Calculated properties

- AuTh2 (space group I4/mcm, #140): r²SCAN net magnetic moment 0.00 μB per formula unit
- pyrite-type manganese ditelluride (space group Pa-3, #205): r2SCAN+D4 (remark: in its own antiferromagnetic order) net magnetic moment 0.00 μB per formula unit
- Pt2Co3Fe2 (space group C2/m, #12): AM05 net magnetic moment 11.10 μB per formula unit
- SnZrS4 (space group P-3m1, #164): r2SCAN+rVV10 net magnetic moment 0.00 μB per formula unit
- AlMgKH6 (space group I4/mmm, #139): r²SCAN net magnetic moment 0.00 μB per formula unit
- InCa3As3 (space group Pnma, #62): r²SCAN net magnetic moment 0.00 μB per formula unit
- Bi3Pt8La7 (space group P6/mmm, #191): GGA-PBE net magnetic moment 0.00 μB per formula unit
- FeMn3S6 (space group R-3, #148): r²SCAN net magnetic moment 7.0 μB per formula unit
- NaLiGd2Si4N8 (space group Pca21): HSE (remark: the magnetic order is undecided) net magnetic moment 0.00 μB per formula unit
- MnZn4Se4Te (space group I-4, #82): r2SCAN+rVV10 (remark: another spin order may be lower) net magnetic moment 5.0 μB per formula unit
- CrMnSbO6 (space group P-42_1m, #113): r2SCAN+U net magnetic moment 6.00 μB per formula unit
- Co2SiSe4 (space group Pban, #50): r2SCAN+rVV10 net magnetic moment 0.00 μB per formula unit
- InLiSi2N4 (space group Pc, #7): r²SCAN net magnetic moment 0.00 μB per formula unit
- Mo2VNbSe6Te2 (space group Imm2, #44): rev-vdW-DF2 (remark: another spin order may be lower) net magnetic moment 1.37 μB per formula unit
- FeZn3 (space group I4/mmm): r²SCAN (remark: other calculations of this phase find no net moment) net magnetic moment 2.23 μB per formula unit
- La3YO6 (space group R-3): HSE net magnetic moment 0.00 μB per formula unit